[PET-MAD-S 1.6 (machine-learned potential)] rhombohedral In2Au3Sb5 (space group No. 160): formation energy = 0.05 eV/atom
[r2SCAN meta-GGA] tetragonal KBa2Bi2O7 (space group No. 107): states at the Fermi level per eV per atom of its element (Ba 5d) = 0.008, states at the Fermi level per eV per atom of its element (Bi 6s) = 0.16, states at the Fermi level per eV per atom of its element (Bi 6p) = 0.024, states at the Fermi level per eV per atom of its element (O 2p) = 0.11
[r²SCAN+rVV10] tetragonal MgIn2Te4 (space group No. 82), evaluated at temperature T = 300 K: frequency below which heat is carried in 100 nm grains (50%) = 32 cm-1, frequency below which heat is carried in 100 nm grains (90%) = 60 cm-1
[r2SCAN meta-GGA] monoclinic Ba2Cu(AsO4)2 (space group No. 12): electron density of states mass = 10 m_e, effective density of conduction states at 300 K = 8.4e+20 per cm³, distance to the next conduction band of its spin = 1.72 eV, hole mass = 17 m_e, hole density of states mass = 11 m_e, effective density of valence states at 300 K = 9.1e+20 per cm³